DFT results

We ran r²SCAN on TiTa4C5 (#87) and found that its total spin moment per formula unit is 0.00 μB. We ran r²SCAN+U on CuNiHfO4 (#129) (remark: the magnetic order is undecided) and found that its net magnetic moment per formula unit is 1.00 μB. When FeCo6 (#148) is calculated with WC, the magnetic moment per formula unit is 12.03 μB. When RhSn (Pm-3m) is calculated with GGA-PBE, the total magnetic moment is 0.00 μB per formula unit.